Within r2SCAN+U, Ca2RhPuO6 (P2_1/c, No. 14) is found to have a depth of the opposite-spin VBM below the overall VBM of 0.12 eV and an onset of opposite-spin states above the bottom of the conduction band of 0.83 eV.
LaGa4Am3O12 (Pm, No. 6) was studied in r2SCAN, where its depth of the opposite-spin VBM below the overall VBM equals 2.18 eV and its onset of opposite-spin states above the bottom of the conduction band equals 2.04 eV.
Ac4Co3FeO12 (P-1) was studied in r2SCAN+U, where its depth of the opposite-spin VBM below the overall VBM equals 0.28 eV and its onset of opposite-spin states above the bottom of the conduction band equals 0.99 eV.
C22H28MnN6O10S2 (P-1, No. 2) was studied in r2SCAN+rVV10, where its depth of the opposite-spin VBM below the overall VBM equals 1.60 eV and its onset of opposite-spin states above the bottom of the conduction band equals 0.00 eV.
Cs2UI2Br4 (I4/mmm) was studied in r2SCAN+U, where its depth of the opposite-spin VBM below the overall VBM equals 0.31 eV and its onset of opposite-spin states above the bottom of the conduction band equals 1.00 eV.
Cs3Nb2OCl10 (I4/mmm, No. 139) was studied in r2SCAN+rVV10, where its depth of the opposite-spin VBM below the overall VBM equals 2.45 eV and its onset of opposite-spin states above the bottom of the conduction band equals 0.24 eV.
Within r2SCAN+U, SmCrO4 (I4122) is found to have a depth of the opposite-spin VBM below the overall VBM of 2.15 eV and an onset of opposite-spin states above the bottom of the conduction band of 0.64 eV.
Within r2SCAN+rVV10, C12H8Br2N4Ni (Pnnm, No. 58) is found to have a depth of the opposite-spin VBM below the overall VBM of 0.46 eV and an onset of opposite-spin states above the bottom of the conduction band of 0.02 eV.
Within r2SCAN+U, GaUCl5 (C2/c, No. 15) is found to have a depth of the opposite-spin VBM below the overall VBM of 0.42 eV and an onset of opposite-spin states above the bottom of the conduction band of 0.97 eV.
C6H6Cl2CuN4 (P-1) was studied in r2SCAN+rVV10, where its depth of the opposite-spin VBM below the overall VBM equals 0.10 eV and its onset of opposite-spin states above the bottom of the conduction band equals 1.81 eV.
ZnTcF6 (R-3, No. 148) was studied in r2SCAN, where its depth of the opposite-spin VBM below the overall VBM equals 2.10 eV and its onset of opposite-spin states above the bottom of the conduction band equals 0.91 eV.
Within r2SCAN+U, BaMn3Ti18O38 (P-1) is found to have a depth of the opposite-spin VBM below the overall VBM of 1.95 eV and an onset of opposite-spin states above the bottom of the conduction band of 0.11 eV.
Within r2SCAN+rVV10, C26H28CoF2N4O10 (P-1, No. 2) is found to have a depth of the opposite-spin VBM below the overall VBM of 0.31 eV and an onset of opposite-spin states above the bottom of the conduction band of 0.49 eV.
Within r2SCAN+rVV10, Rb4ScPu3S8 (R-3m, No. 166) is found to have a depth of the opposite-spin VBM below the overall VBM of 1.80 eV and an onset of opposite-spin states above the bottom of the conduction band of 0.45 eV.
Ca3PuN4 (C2/m, No. 12) was studied in r2SCAN, where its depth of the opposite-spin VBM below the overall VBM equals 0.59 eV and its onset of opposite-spin states above the bottom of the conduction band equals 0.29 eV.
Rb3Ac3PuS8 (R-3m, No. 166) was studied in r2SCAN+rVV10, where its depth of the opposite-spin VBM below the overall VBM equals 0.51 eV and its onset of opposite-spin states above the bottom of the conduction band equals 1.14 eV.
Li2Pb3PaS6 (C2/m, No. 12) was studied in r2SCAN, where its depth of the opposite-spin VBM below the overall VBM equals 1.34 eV and its onset of opposite-spin states above the bottom of the conduction band equals 0.13 eV.
Within r2SCAN, Li2ScPuSe4 (P2/m) is found to have a depth of the opposite-spin VBM below the overall VBM of 1.19 eV and an onset of opposite-spin states above the bottom of the conduction band of 0.34 eV.
Within r2SCAN+U, Rb2CeInBr6 (P2_1/c, No. 14) is found to have a depth of the opposite-spin VBM below the overall VBM of 0.24 eV and an onset of opposite-spin states above the bottom of the conduction band of 0.86 eV.
Within r2SCAN, K3HgF7 (Cm, No. 8) is found to have a depth of the opposite-spin VBM below the overall VBM of 0.28 eV and an onset of opposite-spin states above the bottom of the conduction band of 4.17 eV.
Within r2SCAN+U, ScCrF5 (P21/c) is found to have a depth of the opposite-spin VBM below the overall VBM of 4.10 eV and an onset of opposite-spin states above the bottom of the conduction band of 0.40 eV.
Within r2SCAN+U, LiMnVF6 (P321, No. 150) is found to have a depth of the opposite-spin VBM below the overall VBM of 0.42 eV and an onset of opposite-spin states above the bottom of the conduction band of 1.27 eV.
Ra2US4 (Pbam, No. 55) was studied in r2SCAN+rVV10, where its depth of the opposite-spin VBM below the overall VBM equals 1.58 eV and its onset of opposite-spin states above the bottom of the conduction band equals 0.80 eV.
Within r2SCAN, Li4Sc3PuS8 (R-3m, No. 166) is found to have a depth of the opposite-spin VBM below the overall VBM of 1.43 eV and an onset of opposite-spin states above the bottom of the conduction band of 0.12 eV.